CuPt-ordered AlAs<sub>2</sub>Ga in R3m, No. 160 by r²SCAN => shear elastic modulus 46 GPa, Young's modulus (Y) 115 GPa